Calculated properties

HSE06 predicts that the (110) facet of Cu2SiSe2S [No. 36] (outermost layer SiSeS, subsurface Cu, from the bulk band edges) has an E_vac − E_VBM of 5.74 eV.

LDA gives Bi substituting for Hf in HfNi2Si2 [I4/mmm] (1 in 5) (remark: doubtful: it includes the strain energy of another functional's geometry) an energy of substitution of 4.29 eV.